Simulation summary

1. rhombohedral AuPd₃P₈ in R3̄, rhombohedral: DFT (r2SCAN) ε′(633 nm) 14, optical dielectric constant (imaginary part, 633 nm) 23
2. orthorhombic ZnLa₃ in Immm, orthorhombic: DFT (r2SCAN) ε′(633 nm) -13, optical dielectric constant (imaginary part, 633 nm) 25
3. Ni2ZnIn2 in P-3m1: DFT (r2SCAN) ε′(633 nm) 3.9, optical dielectric constant (imaginary part, 633 nm) 15
4. tetragonal Cu₄Mg₃Sc in P4/mmm, tetragonal: DFT (r2SCAN) ε′(633 nm) -14, optical dielectric constant (imaginary part, 633 nm) 15
5. tetragonal Cu₅SeS₂ in I4/mmm, tetragonal: r²SCAN+rVV10 ε′(633 nm) 10, optical dielectric constant (imaginary part, 633 nm) 6.0
6. Ti8N5 in P-4m2: DFT (r2SCAN) ε′(633 nm) -4.3, optical dielectric constant (imaginary part, 633 nm) 18
7. tetragonal Rh₅Ni₂Fe in I4/mmm, tetragonal: DFT (r2SCAN) ε′(633 nm) -23, optical dielectric constant (imaginary part, 633 nm) 33
8. cubic Au₂AgMg in Fm3̄m, cubic: DFT (r2SCAN) ε′(633 nm) -20, optical dielectric constant (imaginary part, 633 nm) 9.6
9. TbScGe in I4/mmm: DFT (r2SCAN) ε′(633 nm) 7.0, optical dielectric constant (imaginary part, 633 nm) 21
10. CaLaAg2 in P4/mmm: DFT (r2SCAN) ε′(633 nm) -5.7, optical dielectric constant (imaginary part, 633 nm) 8.9
11. ScPd9Al2 in P4/mmm: DFT (r2SCAN) ε′(633 nm) 3.0, optical dielectric constant (imaginary part, 633 nm) 25
12. tetragonal Sn₂InCa₃ in P4/mmm, tetragonal: DFT (r2SCAN) ε′(633 nm) -11, optical dielectric constant (imaginary part, 633 nm) 8.8
13. hexagonal IrNiZr in P6₃/mmc, hexagonal: DFT (r2SCAN) ε′(633 nm) 4.5, optical dielectric constant (imaginary part, 633 nm) 24
14. monoclinic Cu₂ScSi₃ in C2/m, monoclinic: DFT (r2SCAN) ε′(633 nm) 3.6, optical dielectric constant (imaginary part, 633 nm) 27
15. tetragonal Zn₈Ni₄Hf in I4/mmm, tetragonal: DFT (r2SCAN) ε′(633 nm) -2.2, optical dielectric constant (imaginary part, 633 nm) 18
16. orthorhombic Pd₅RhSc₆ in Cmmm, orthorhombic: DFT (r2SCAN) ε′(633 nm) -4.6, optical dielectric constant (imaginary part, 633 nm) 6.5
17. cubic BiSr₄Te₃ in Pm3̄m, cubic: r²SCAN+rVV10 ε′(633 nm) 4.3, optical dielectric constant (imaginary part, 633 nm) 0.55
18. CaY2Ag3 in P4/mmm: DFT (r2SCAN) ε′(633 nm) -4.2, optical dielectric constant (imaginary part, 633 nm) 4.7
19. hexagonal PdNi₃LaB in P6/mmm, hexagonal: DFT (r2SCAN) ε′(633 nm) 5.3, optical dielectric constant (imaginary part, 633 nm) 23
20. monoclinic Pt₃RhW in C2/c, monoclinic: DFT (r2SCAN) ε′(633 nm) 1.9, optical dielectric constant (imaginary part, 633 nm) 49
21. Y2GeSb in Cmcm: r²SCAN+rVV10 ε′(633 nm) 8.8, optical dielectric constant (imaginary part, 633 nm) 13
22. hexagonal AlMgY in P6̄2m, hexagonal: DFT (r2SCAN) ε′(633 nm) -5.6, optical dielectric constant (imaginary part, 633 nm) 23
23. rhombohedral TaZr₄Sc₃N₈ in R3̄m, rhombohedral: DFT (r2SCAN) ε′(633 nm) -9.7, optical dielectric constant (imaginary part, 633 nm) 1.5
24. Zr4NiZn in I422: DFT (r2SCAN) ε′(633 nm) -7.7, optical dielectric constant (imaginary part, 633 nm) 18
25. orthorhombic Sn₂Ga₂Ca₃ in Immm, orthorhombic: DFT (r2SCAN) ε′(633 nm) 14, optical dielectric constant (imaginary part, 633 nm) 16
26. orthorhombic CuPtTa in Imm2, orthorhombic: DFT (r2SCAN) ε′(633 nm) 2.2, optical dielectric constant (imaginary part, 633 nm) 18
27. tetragonal Sn₆Ni₄Sr in I4̄2m, tetragonal: DFT (r2SCAN) ε′(633 nm) 2.0, optical dielectric constant (imaginary part, 633 nm) 23
28. rhombohedral PdRh₃Sc₄ in R3̄m, rhombohedral: DFT (r2SCAN) ε′(633 nm) -5.7, optical dielectric constant (imaginary part, 633 nm) 11
29. orthorhombic PdIrNb in Cmcm, orthorhombic: DFT (r2SCAN) ε′(633 nm) 13, optical dielectric constant (imaginary part, 633 nm) 30
30. tetragonal SnGaPt₆ in I4̄2m, tetragonal: DFT (r2SCAN) ε′(633 nm) 14, optical dielectric constant (imaginary part, 633 nm) 45
31. tetragonal Mn₅V₄Ti in P4/mmm, tetragonal: DFT (r2SCAN) ε′(633 nm) 4.8, optical dielectric constant (imaginary part, 633 nm) 18